Simulation summary

1. Cs2NaInF6 (space group Fm-3m): DFT (r2SCAN) electrons per atom (filled shells, Cs 5p) 5.9, band centre from the valence band top (filled shells, Cs 5p) -3.97 eV, electrons per atom (filled shells, In 5s) 0.4, band centre from the valence band top (filled shells, In 5s) -3.41 eV, electrons per atom (filled shells, In 5p) 0.6, band centre from the valence band top (filled shells, In 5p) -2.23 eV
2. hexagonal MgPt2Zn3 (space group No. 191): DFT (PBEsol) elastic constant C33 303.1 GPa, elastic constant C44 53.42 GPa, Poisson's ratio (Hill average) 0.354, longitudinal speed of sound in a polycrystal 4.220 km/s, transverse speed of sound in a polycrystal 2.008 km/s, elastic Debye temperature 267.3 K
3. Zn2Sn2Bi3As (space group C2): HISS volume 32 Å³/atom
4. orthorhombic RbGaH2 (space group No. 62): DFT (r2SCAN) mean electron mass 0.27 m_e
5. triclinic C9H13N4NdO9 (space group No. 2): r²SCAN+rVV10 nearest neighbours (Nd–O) 2.37 Å
6. V5Ge3 (space group P63/mcm): DFT (r2SCAN) percent change of axes for 1 percent of volume (a) 0.30, percent change of axes for 1 percent of volume (c) 0.40
7. cubic Co2MnGe (space group No. 225): DFT (r2SCAN) permittivity at 633 nm (ε1) 13
8. tetragonal Fe2CoB2 (space group No. 127): DFT (r2SCAN) permittivity at 633 nm (ε1) 1.5, permittivity at 633 nm (ε2) 20
9. orthorhombic CaAuZnGa2 (space group No. 44): DFT (r2SCAN) states at Fermi level with spin-orbit coupling 0.36 per eV per atom
10. monoclinic Rb2SiOS2 (space group No. 12): r²SCAN+rVV10 electrons per atom (filled shells, Rb 4p) 6.0, band centre from the valence band top (filled shells, Rb 4p) -9.85 eV, electrons per atom (filled shells, Si 3p) 1.5, band centre from the valence band top (filled shells, Si 3p) -5.24 eV, electrons per atom (filled shells, O 2p) 5.1, band centre from the valence band top (filled shells, O 2p) -4.01 eV
11. inverse perovskite Lu3InN: DFT (r2SCAN) states at the Fermi level per eV per atom of its element (Lu 5d) 0.58, states at the Fermi level per eV per atom of its element (Lu 4f) 0.002, states at the Fermi level per eV per atom of its element (In 5s) 0.001, states at the Fermi level per eV per atom of its element (In 5p) 0.011, states at the Fermi level per eV per atom of its element (N 2p) 0.030
12. monoclinic BaSrGe4Sb4 (space group No. 10): hybrid DFT (HSE06) (remark: doubtful: it includes the strain energy of another functional's geometry) energy of mixing from SrGe2Sb2 and BaGe2Sb2 in the R-3m structure -0.535 meV/atom